Ag2As2O7 (Fd-3m) was studied in r2SCAN, where its ΔE_hull equals 92 meV atom⁻¹, its cohesive energy of the solid equals 3.67 eV atom⁻¹, its N(EF) equals 0.04 per eV per atom, its unenhanced Sommerfeld coefficient γ equals 1.1 mJ/(mol K²) and its ρ equals 6.90 g/cm^3.
Within r2SCAN, La2RhPdP2 (P-6m2) is found to have a ΔE_hull of 6 meV atom⁻¹, a cohesive energy of the solid of 5.44 eV atom⁻¹, a N(EF) of 0.26 per eV per atom, an unenhanced Sommerfeld coefficient γ of 3.72 mJ/(mol K²) and a ρ of 7.27 g/cm^3.